Task: estimate the r²SCAN+U+rVV10 result for triclinic BaAg$_2$MnBr$_8$ in P$\bar{1}$.
Answer: M$_{tot}$ (monolayer) 5 μB per formula unit, layer thickness between outermost atomic planes 3.40 Å, repeat distance per layer in the bulk 5.87 Å and distance of closest approach between atoms of different layers 3.54 Å